DFT results

Formula & Space group & System & Theory & Remark & Result \\
\hline
Cs$_4$Na$_2$BiSb & P-6m2 & - & r²SCAN shifted to the HSE06 gap + spin-orbit coupling & - & calculated absorption threshold measured from the band-gap energy 0.43 eV; energy at which direct absorption first reaches 10 per micrometre 1.48 eV; direct absorption coefficient at 589 nm 28 per μm; ideal solar conversion efficiency of a 0.5 micron thick PV cell without phonon-assisted absorption 9.7 % \\
ZrNi2P2 & P-3m1 & - & r²SCAN + spin-orbit coupling & - & nickel orbital moment m$_{orb}$ for S ∥ c 0.009 Bohr magnetons \\
GaBNP & P3m1 & (11-20) surface, 6.4 Å film & DFT-HSE06 & - & calculated VBM–CBM gap 2.4 eV \\
TlLuS$_2$ & R-3m & - & HSE06 + spin-orbit coupling & - & S$_{undoped}$(900 K) 284 μV/K \\
Si$_4$CGe$_3$ & P-4m2 & - & DFT-PBEsol & - & softest optical mode frequency at q = 0 (negative if unstable) 75.81 cm⁻¹ \\
Ag$_6$CuCl$_{12}$ & P-1 & - & r²SCAN+U+rVV10 & - & magnetization 0.027 T \\
AgGaGeSe4 & I-4 & - & r²SCANh & - & volume per atom 25 Å³ per atom \\
tetragonal Ni2W(CN)8 & I4/mcm, No. 140 & - & DFT-r2SCAN & - & effective mass of electrons in the (001) plane 3.3 m_e; effective electron mass in the c direction 2.2 m_e \\
Pd$_6$Zn$_5$Sb & Cmmm & - & DFT-r2SCAN & - & V$_{zz}$(Sb) -3.71 ×10²¹ V/m²; EFG asymmetry parameter η at the Sb site 0.77; abs(C$_Q$) for Sb 48.7 MHz; highest Sb NQR frequency 13.4 MHz \\
V$_4$CrRu$_3$ & Pmmm & - & DFT-r2SCAN & - & density of states at the Fermi energy 0.80 per eV per atom \\
NbIr$_2$ & I4$_1$/amd & - & DFT-r2SCAN & - & calculated band gap in the presence of spin-orbit coupling 0.00 eV \\
CsAuC2 & P4/mmm & (110) surface, 10.0 Å film & r²SCAN+rVV10+SOC & - & surface electron affinity (EA) 2.8 eV \\
Cs$_2$Rh$_3$S$_4$ & Fmmm & - & DFT-HSE06 & - & calculated minimum direct band gap 1.64 eV \\
OsC$_4$O$_4$Cl$_2$ & C2/c & - & r²SCAN+rVV10 & - & convex hull distance ΔE$_{hull}$ 98 meV/atom; cohesive energy per atom 5.69 eV/atom; density 3.28 g/cc; formation energy per atom including spin-orbit coupling -0.827 eV/atom \\
GaAl$_4$N$_2$P$_3$ & R3m & +1.6% (10-10) biaxial strain, out-of-plane dimension fixed & DFT-HSE06 & - & calculated VBM–CBM gap 0.2 eV \\
AgInGeSe$_4$ & I-4 & p-type carriers & r²SCAN + spin-orbit coupling & - & 300 K Seebeck coefficient when doped to 1e+18 carriers per cubic centimeter 499 μV/K; 300 K Seebeck coefficient when doped to 1e+19 carriers per cubic centimeter 319 μV/K; 300 K Seebeck coefficient when doped to 1e+20 carriers per cubic centimeter 214 μV/K; 300 K Seebeck coefficient when doped to 1e+21 carriers per cubic centimeter 135 μV/K \\
Sr$_2$TeCl$_2$ & P-3m1 & - & r²SCAN+rVV10 & - & electron effective mass 0.56 m_e \\
CaNi(SeO$_4$)$_2$ & R-3 & - & r²SCAN+U & - & abs(C$_Q$) for Ni 2.72 MHz; highest Ni NQR frequency 1.36 MHz; V$_{zz}$(Se) -1.49 ×10²¹ V/m²; EFG asymmetry parameter η at the Se site 0.00 \\
Sr$_2$Ge$_3$Al & P-6m2 & - & DFT-r2SCAN & - & formation enthalpy -0.5 eV/atom \\
Pb$_2$ZnS$_3$ & Immm & cell parameters taken from Pb$_2$CdS$_3$ & DFT-HSE06 & - & calculated VBM–CBM gap 0.8 eV \\
SrMoS$_3$ & Pm-3m & pressurized to 4.5 GPa & DFT-r2SCAN & - & unit-cell parameter a 4.685 Å; density 4.518 g/cc; mean nearest-neighbour distance 2.537 Å; distance from molybdenum to the closest atom in its first coordination shell 2.342 Å; first-shell Mo bond distance (max.) 2.342 Å; volumetric change -4.209 % \\
Ti$_3$NbGa$_2$N$_2$ & P3m1 & - & SevenNet-0 (machine-learned potential) & without LO-TO splitting & top zone-centre optical mode 549 cm⁻¹ \\
Ba(BF$_4$)$_3$ & P6$_3$/m & - & DFT-r2SCAN & - & density of states at the Fermi energy 0.73 per eV per atom \\
C$_{12}$H$_{16}$Cl$_4$N$_2$O$_6$Pt & P-1 & - & r²SCAN+rVV10 & - & distance between the nearest platinum and chlorine atoms 2.31 Å \\
Sr$_2$Ag$_{16}$Hg & R3m & - & DFT-r2SCAN & - & shear modulus G 24 GPa; elastic modulus 64 GPa \\
ZnHfCl$_6$ & P-31c & - & r²SCAN+rVV10 & - & volume per atom 25 Å³ per atom \\
Na$_5$InO$_4$ & Pmmn & (010) surface plane, 11.4 Å slab & HISS & - & calculated E$_g$ (direct) 3.323 eV \\
Mg$_6$AuIn$_2$ & P-62m & - & DFT-r2SCAN & - & imaginary dielectric function ε$_2$ (interband only) at 0.5 eV 78; imaginary dielectric function ε$_2$ (interband only) at 0.75 eV 60; imaginary dielectric function ε$_2$ (interband only) at 1 eV 48; imaginary dielectric function ε$_2$ (interband only) at 1.25 eV 39; imaginary dielectric function ε$_2$ (interband only) at 1.5 eV 49; imaginary dielectric function ε$_2$ (interband only) at 2 eV 24 \\
CaV$_4$O$_{10}$ & Pmm2 & - & r²SCAN+U & - & electron occupation of the 3d subshell per vanadium atom 2.9; occupied V 3d band center relative to the valence band maximum -4.58 eV; electron occupation of the 2p subshell per oxygen atom 4.8; occupied O 2p band center relative to the valence band maximum -4.17 eV \\
Fe$_{0.5}$Mn$_{0.5}$Al$_6$ & Cmcm & random mixed crystal & DFT-r2SCAN & - & volume per atom 15 Å³ per atom \\
tremolite Ca$_2$Mg$_5$Si$_8$O$_{22}$(OH)$_2$ & - & - & DFT-r2SCAN & - & electron occupation of the 1s subshell per hydrogen atom 0.3; occupied H 1s band center relative to the valence band maximum -5.30 eV; electron occupation of the 3p subshell per silicon atom 0.9; occupied Si 3p band center relative to the valence band maximum -4.53 eV; electron occupation of the 2p subshell per oxygen atom 5.3; occupied O 2p band center relative to the valence band maximum -2.60 eV \\
ullmannite-type PdSbS & - & - & DFT-r2SCAN & - & formation enthalpy -0.4 eV/atom \\